DFT results

When rock salt barium telluride (at a pressure of 3 GPa) is calculated with DFT-PBEsol, the incompressibility is 45 GPa. Experiment gives BaTe (Fm-3m) a bulk modulus of 29.4 GPa (high-pressure x-ray diffraction).

We ran DFT-PBE on a sheet of NbSe2 (-0.75% biaxial strain in its plane) and found that its density of states within about 0.2 eV of the Fermi energy is 0.896 states/eV per atom, its ΔE vs. the undeformed cell is 1.641 meV atom⁻¹ and its mean in-plane 2D stress (positive = tensile) is -0.919 N/m.

We ran DFT-r2SCAN on K$_4$ZnAs$_2$ (space group R$\bar{3}$m) (at a pressure of 1.5 GPa) and found that its average electron effective mass is 0.27 m₀.

We ran PET-OMAD-S (machine-learned potential) on Al$_2$PAs (space group P3m1) and found that its volume is 21.6 Å3/atom.